Calculations on Ca4SbI5 in I4/mmm, tetragonal with PET-OMAD-S+D3(BJ) (machine-learned potential) yield a cell volume (Z = 2) of 748.8 Å³. With mBEEF, we obtain for TiNbN2 in P4/mmm, tetragonal a cell volume (Z = 1) of 40.19 Å³. Calculations on YGe in P21/m, monoclinic with AM05 yield a cell volume (Z = 2) of 88.36 Å³. Calculations on Cs2N3Br in P4/mbm, tetragonal with r²SCAN yield a cell volume of 333.9 Å³ and a number of atoms in the cell of 12. With PBEsol, we obtain for BaSiN2 in Cmce, orthorhombic a cell volume (32 atoms) of 484.6 Å³. With SevenNet-0 (machine-learned potential), we obtain for MgZn4S3Te2 in Cm, monoclinic a cell volume of 485.7 Å³ and a number of atoms in the cell of 20. With PBEsol, we obtain for TaNbCN in R3m a cell volume (hexagonal axes) of 130.0 Å³ and a number of atoms in the cell of 12. Calculations on spinel zinc chromite with r²SCAN yield a cell volume of 575.1 Å³ and a number of atoms in the cell of 56. With PBEsol, we obtain for YBC in Cmcm, orthorhombic a cell volume (Z = 4) of 150.7 Å³. Calculations on ZnCdTe2 in P-4m2, tetragonal with bond-order (force field) yield a cell volume of 122.4 Å³, a number of formula units Z of 1 and a volume per atom of 30.61 Å³. Calculations on LuAlH4F2 in I4/mmm, tetragonal with HSE06 yield a cell volume of 223.3 Å³, a number of atoms in the cell of 16 and a volume per atom of 13.96 Å³. With r²SCAN, we obtain for RuRhAl2 in P4/mmm, tetragonal a cell volume of 52.84 Å³ and a number of atoms in the cell of 4.